- Ca3NiZn (space group #12): DFT (r2SCAN) field gradient Vzz (Ni) -1.62 ×10²¹ V/m², field gradient's asymmetry (Ni) 0.20, quadrupole coupling size (Ni) 6.36 MHz, highest NQR line (Ni) 3.20 MHz, field gradient Vzz (Zn) -1.12 ×10²¹ V/m², field gradient's asymmetry (Zn) 0.95
- MgRhAl4 (space group #51): DFT (r2SCAN) field gradient Vzz (Mg) -1.75 ×10²¹ V/m², field gradient's asymmetry (Mg) 0.45, quadrupole coupling size (Mg) 8.40 MHz, highest NQR line (Mg) 2.43 MHz, field gradient Vzz (Rh) 2.31 ×10²¹ V/m², field gradient's asymmetry (Rh) 0.51
- Na4LiVI8 (space group #65): r2SCAN+U+rVV10 field gradient Vzz (Na) 0.166 ×10²¹ V/m², field gradient's asymmetry (Na) 0.80, quadrupole coupling size (Na) 0.417 MHz, highest NQR line (Na) 0.230 MHz, field gradient Vzz (Li) -0.062 ×10²¹ V/m², field gradient's asymmetry (Li) 0.49
- Ti2CTe (space group #160): DFT (r2SCAN) field gradient Vzz (C) 0.19 ×10²¹ V/m², field gradient's asymmetry (C) 0.00, field gradient Vzz (Te) 3.15 ×10²¹ V/m², field gradient's asymmetry (Te) 0.00
- SrAgAuZn (space group #160): DFT (r2SCAN) field gradient Vzz (Zn) 7.13 ×10²¹ V/m², field gradient's asymmetry (Zn) 0.00, quadrupole coupling size (Zn) 21.0 MHz, highest NQR line (Zn) 6.31 MHz
- Cr3TeBr7 (space group #156): r2SCAN+U+rVV10 field gradient Vzz (Cr) -1.48 ×10²¹ V/m², field gradient's asymmetry (Cr) 0.01, quadrupole coupling size (Cr) 5.37 MHz, highest NQR line (Cr) 2.69 MHz, field gradient Vzz (Te) -9.08 ×10²¹ V/m², field gradient's asymmetry (Te) 0.17
- BaPdSn2Ge (space group #107): DFT (r2SCAN) field gradient Vzz (Ba) 3.15 ×10²¹ V/m², field gradient's asymmetry (Ba) 0.00, quadrupole coupling size (Ba) 18.0 MHz, highest NQR line (Ba) 8.98 MHz, field gradient Vzz (Pd) -2.64 ×10²¹ V/m², field gradient's asymmetry (Pd) 0.00
- La4RhGa12 (space group Im-3m): DFT (r2SCAN) field gradient Vzz (La) 5.61 ×10²¹ V/m², field gradient's asymmetry (La) 0.00, quadrupole coupling size (La) 27.9 MHz, highest NQR line (La) 5.98 MHz, field gradient Vzz (Rh) 0.00 ×10²¹ V/m²
- KPbRhCl6 (space group P-31c): r2SCAN+rVV10 field gradient Vzz (K) 0.09 ×10²¹ V/m², field gradient's asymmetry (K) 0.00, quadrupole coupling size (K) 0.131 MHz, highest NQR line (K) 0.065 MHz, field gradient Vzz (Pb) 15.1 ×10²¹ V/m², field gradient's asymmetry (Pb) 0.00
- RhPt3Ga2 (space group #26): DFT (r2SCAN) field gradient Vzz (Rh) -2.95 ×10²¹ V/m², field gradient's asymmetry (Rh) 0.57
- CsGd2CuSe3S (space group #63): r2SCAN+rVV10 field gradient Vzz (Cs) -4.57 ×10²¹ V/m², field gradient's asymmetry (Cs) 0.81, quadrupole coupling size (Cs) 0.379 MHz, highest NQR line (Cs) 0.075 MHz, field gradient Vzz (Gd) 2.00 ×10²¹ V/m², field gradient's asymmetry (Gd) 0.65
- Fr2Li3GaO4 (space group #72): DFT (r2SCAN) field gradient Vzz (O) 5.90 ×10²¹ V/m², field gradient's asymmetry (O) 0.21, quadrupole coupling size (O) 3.65 MHz, highest NQR line (O) 1.09 MHz